compound  space group  functional  density of states within about 0.4 eV of the Fermi level [states/eV per atom]
Mo$_2$O$_3$  No. 167  HSE06 hybrid DFT  0.111